YSc2As (Cmcm)
functional: r2SCAN
B0: 72 GPa

LaNi6Zn6 (Immm)
functional: r2SCAN
imaginary part of the interband dielectric function at 3 eV: 12
imaginary part of the interband dielectric function at 5 eV: 6.5

GaBAs2 (P-4m2), pressurized to 6 GPa
functional: HSE06
theoretical direct gap Eg,dir: 1.299 eV

Y2NpO6 (P42/mnm)
functional: r2SCAN+U
formation energy relative to the convex hull: 6 meV atom⁻¹
ρ: 6.43 g/cm3

Hf2PSe2 (R-3m)
functional: r2SCAN
net magnetic moment μ: 0.00 Bohr magnetons per atom

Ti3PtZn2 (P4mm)
functional: r2SCAN
largest spin magnetic moment in an atom-centered sphere: 0.71 μB

MoP (Cmcm)
functional: SevenNet-l3i5 (machine-learned potential)
lowest optical-branch frequency at the BZ center (negative for an imaginary mode): -94.23 cm-1

LiLa2RuO6 (P21/c)
functional: r2SCAN
lithium electric field gradient (Vzz): -0.042 ×10²¹ V/m²
η of the EFG at Li: 0.55
modulus of the lithium nuclear quadrupole coupling e²Qq/h: 0.041 MHz
highest-frequency Li NQR line: 0.022 MHz
lanthanum electric field gradient (Vzz): -10.2 ×10²¹ V/m²
η of the EFG at La: 0.55

Li13P4N10Br3 (Fm-3m)
functional: r2SCAN
number of electrons in occupied 3p states per P atom: 1.4
barycentre of the filled part of the P 3p band referenced to the valence band edge Ev: -5.98 eV
number of electrons in occupied 2p states per N atom: 4.6
barycentre of the filled part of the N 2p band referenced to the valence band edge Ev: -2.63 eV
number of electrons in occupied 4p states per Br atom: 5.7
barycentre of the filled part of the Br 4p band referenced to the valence band edge Ev: -2.71 eV

UCu2P2 (P-3m1)
functional: r2SCAN
closest Cu–P contact distance: 2.36 Å
closest U–P contact distance: 2.80 Å

NbSe2Br2 (C2/m)
functional: r2SCAN with spin–orbit coupling
remark: The undoped crystal's own electrons and holes change the coefficient by 10 μV/K or more up to 10¹⁹ per cm³ at 900 K, and the second set's often at heavier doping and lower temperature too. Those values, of which some even have their sign reversed, hang on the gap, and on giving electrons and holes the same relaxation time. r2SCAN usually makes a gap too narrow. HSE06 gives these bands a gap of 1.73 eV
Seebeck coefficient S (undoped, DOS scattering, 600 K): -370 μV/K
Seebeck coefficient S (undoped, DOS scattering, 900 K): -385 μV/K

NbNi4P16 (C2/c)
functional: r2SCAN
stiffness matrix element C11: 271 GPa
stiffness matrix element C12: 74.1 GPa
stiffness matrix element C13: 69.0 GPa
stiffness matrix element C22: 228 GPa
stiffness matrix element C23: 71.4 GPa
stiffness matrix element C33: 258 GPa

magnesium methanide (Fm-3m), biaxially strained by -2.25% in the (001) plane
functional: DD-r2SCANH
theoretical energy gap: 1.62 eV

LaTi0.5Y0.5O3 (Pnma), random solid solution
functional: r2SCAN+U
ΔH_mix: 30.7 meV atom⁻¹
interaction parameter Ω: 0.613 eV per shared site
spin magnetisation per atom: 0.00 Bohr magnetons per atom
ρ: 6.07 g/cm3
volume expansion relative to Vegard's rule: 0.5 %

SrIn4Ga3 (P4/mmm)
functional: PBEsol
mean density of states in a window of roughly ±0.4 eV centred on EF: 0.344 states/eV per atom

chalcopyrite copper aluminium disulphide (I-42d), geometry optimized with r2SCAN
functional: DD-r2SCANH with spin-orbit coupling
theoretical Eg (direct): 3.47 eV
measured: band gap = 3.35 eV (chalcopyrite)